Calculated properties

## LaScO2S (P4mm)
HSE06 hybrid DFT results
electronic contribution to the dielectric constant: 4.39
index of refraction (n): 2.10
linear birefringence: 0.032
below-gap reflectance: 0.125
electronic part of the polarisability (αel): 11.6 Å³ per formula unit

## In8AlAs9 (Cmc21)
r2SCAN+rVV10 results
shear modulus G: 29 GPa
modulus of elasticity: 76 GPa